Simulation summary

[r2SCAN+rVV10] Pb₂Cu₃O₁₄N₂Se₂ (No. 36): electron effective mass along b = 1.1 m_e, electron effective mass along [100] = 3.1 m_e
[r2SCAN+U] CoCu₂O₃ (No. 59): electron effective mass along [100] = 1.6 m_e, electron effective mass along b = 5.5 m_e, electron effective mass along c = 48 m_e
[DFT (r2SCAN)] CsTb(CO3)2 (C2/c): effective electron mass at 9° to the a direction = 0.87 m_e, electron effective mass along b = 1.1 m_e, m_e* (9° from c*) = 1.8 m_e
[r2SCAN+rVV10] C30H39N3O7 (P1): electron effective mass along [100] = 5.2 m_e, m_e* at 17° from b = 33 m_e
[r2SCAN+rVV10] AlGaBaTe₄ (No. 125): m_e* in the ab plane = 0.29 m_e, electron effective mass along c = 0.26 m_e
[DFT (r2SCAN)] Ru₂O₃F₃ (No. 148): m_e* in the ab plane = 0.99 m_e, electron effective mass along c = 1.6 m_e
[DFT (r2SCAN)] MgSr₄Si₂N₆ (No. 70): electron effective mass along [100] = 0.34 m_e, electron effective mass along b = 0.41 m_e, electron effective mass along c = 0.44 m_e
[r2SCAN+rVV10] Bi₂YNa₃Se₆ (No. 12): electron effective mass along b = 0.33 m_e, electron effective mass along [100] = 0.34 m_e, electron effective mass perpendicular to the ab plane = 8.8 m_e
[r2SCAN+rVV10] Pb₃GeBr₆Cl₂ (No. 12): electron effective mass along b = 0.26 m_e, electron effective mass perpendicular to the ab plane = 0.46 m_e, electron effective mass along [100] = 0.87 m_e
[DFT (r2SCAN)] Al₂Sr₂SiO₇ (No. 4): effective mass of electrons at an angle of 4° to the crystallographic c axis = 0.43 m_e, electron effective mass along b = 0.44 m_e, electron effective mass at 4° from the normal to the bc plane = 0.48 m_e
[r2SCAN+rVV10] Rb2ErPuTe4 (P2/m): electron effective mass along b = 4.9 m_e, electron effective mass along [100] = 27 m_e
[DFT (r2SCAN)] CuPd3F9 (Cc): electron effective mass along b = 30 m_e, m_e* (10° from c*) = 32 m_e
[r2SCAN+rVV10] RbSiS₃ (No. 2): electron effective mass at 8° from [110] = 0.55 m_e, electron effective mass at 8° from [11̄0] = 0.69 m_e, m_e* (10° from c*) = 8.7 m_e
[r2SCAN+rVV10] Fr2KI3 (P-3m1): m_e* in the ab plane = 0.34 m_e, electron effective mass along c = 0.33 m_e
[r2SCAN+rVV10] RbAuI2Br (C2/m): electron effective mass along c = 0.078 m_e, electron effective mass along b = 0.20 m_e
[DFT (r2SCAN)] ZnCdPbF₆ (No. 163): m_e* in the ab plane = 0.60 m_e, electron effective mass along c = 0.72 m_e
[r2SCAN+rVV10] C10H6I2 (Cc): effective electron mass at 2° to the a direction = 0.90 m_e, m_e* (2° from c*) = 5.3 m_e, electron effective mass along b = 49 m_e
[DFT (r2SCAN)] monoclinic fergusonite NbLuO₄: effective mass of electrons at an angle of 9° to the crystallographic c axis = 1.4 m_e, electron effective mass at 9° from the normal to the bc plane = 2.1 m_e, electron effective mass along b = 8.1 m_e
[r2SCAN+rVV10] Rb2PbTh2Te6 (C2/m): electron effective mass at 5° from [101] = 1.0 m_e, electron effective mass along b = 1.6 m_e, electron effective mass at 2° from [101̄] = 2.1 m_e
[DFT (r2SCAN)] Nb₂Sr₄O₉ (No. 1): m_e* at 9° from b = 0.82 m_e, electron effective mass at 9° from the normal to the bc plane = 1.8 m_e
[r2SCAN+U] Ni₅LiNa₄O₁₀ (No. 12): electron effective mass along b = 1.4 m_e, electron effective mass along c = 3.2 m_e
[DFT (r2SCAN)] CuBaSi₂P₃ (No. 11): effective electron mass at 23° to the a direction = 0.25 m_e, electron effective mass along b = 0.34 m_e, m_e* (23° from c*) = 1.7 m_e
[r2SCAN+U] FeNbF6 (P-1): effective mass of electrons at an angle of 29° to the crystallographic c axis = 6.3 m_e, electron effective mass at 44° from the normal to the bc plane = 8.7 m_e, effective electron mass at 39° to the a direction = 26 m_e
[r2SCAN+U] TaCrCa₂O₆ (No. 87): m_e* in the ab plane = 0.46 m_e